V2O9Se2 (space group P2_1/c, #14) by DFT (r2SCAN) -> ratio of bulk modulus to shear modulus 1.63, longitudinal elastic wave velocity (v_l) 4.62 km s⁻¹, shear sound velocity 2.69 km s⁻¹, v_m 2.98 km s⁻¹, θ_Debye 374 K, minimum lattice thermal conductivity 0.99 W/m·K
Ga2AuPdCa (space group I-4m2, #119) by DFT (r2SCAN) -> average Bader charge of Ca 1.47 e, average Bader charge of Pd -0.73 e, average Bader charge of Au -1.00 e, average Bader charge of Ga 0.13 e
ScCrS3 (space group R-3), neutral Sc-on-Cr antisite, 30-atom cell by r²SCAN+rVV10 -> theoretical widest gap in the density of states around E_F 1.208 eV, theoretical energy gap between occupied and unoccupied states 1.208 eV
HfNbAl6 (space group P4/mmm) by DFT (r2SCAN) -> CIE 1976 lightness 77, a* coordinate in CIELAB color space -1, b* value -3, CIELAB chroma C* 3
CoNi2Ga7 (space group I4/mmm), (211) surface, no spin by DFT (r2SCAN) -> WF 4.36 eV
C18H34CoN4O14 (space group P-1, #2) by r²SCAN+rVV10 -> second-order elastic constant C45 -2.3 GPa, second-order elastic constant C46 1.3 GPa, second-order elastic constant C56 -1.7 GPa
Ba4Ge2Te5Se3 (space group P1, #1) by r²SCAN+rVV10 -> K_0 29 GPa
SrSe3 (space group Pc) by r²SCAN+rVV10 -> ratio of bulk modulus to shear modulus 2.44, longitudinal elastic wave velocity (v_l) 3.33 km s⁻¹, shear sound velocity 1.71 km s⁻¹, v_m 1.92 km s⁻¹, θ_Debye 188 K, minimum lattice thermal conductivity 0.41 W/m·K
OsSrKO4 (space group I4mm, #107) by DFT (r2SCAN) -> effective mass of electrons 0.79 mₑ
Pb7S3SeTe3 (space group Cm, #8), neutral lead-on-sulfur antisite defect (Pb_S) (site 3 of 3), 42-atom cell by DFT (r2SCAN) -> average outward movement of the atoms coordinating the defect site 0.160 Å, maximum atomic displacement in the host lattice 0.258 Å
Al3Ga2SrBa2 (space group P6_3/mmc, #194) by DFT (r2SCAN) -> real part of the dielectric function at 633 nm 0.85, imaginary part of the dielectric function at 633 nm 21
Li(110) deposited on Fe3Al(110), fit 2 by r²SCAN+rVV10 -> interfacial work of separation 2.01 J m⁻², minimum atom–atom distance between film and substrate 2.54 Å, work function difference (Li minus Fe3Al) -1.57 eV